rigid-ion Morse (force field) gives rutile germanium oxide (P4₂/mnm, No. 136) a unit cell volume (Z = 2) of 56.42 Å³.
SevenNet-0+D3(BJ) (machine-learned potential) gives Ta2O5 (Pbam) (remark: doubtful: it relaxed to a cell whose proportions differ from the given one's by over 8%) a unit cell volume of 233.4 Å³ and a number of formula units Z of 2.